Computed values

Calculations on monoclinic radium cerium tantalum oxide (Ra2CeTaO6) (space group C2/m, monoclinic) with r2SCAN+U yield an electron DOS mass mde of 1.3 m_e, an effective density of states at the conduction band edge at 300 K of 3.8e+19 cm⁻³, an energy of the next same-spin conduction band above the lowest conduction band of 0.01 eV, an energy separation to the opposite-spin conduction band minimum of 0.09 eV, a hole DOS mass mdh of 33 m_e and an effective valence band density of states (300 K) of 4.8e+21 cm⁻³.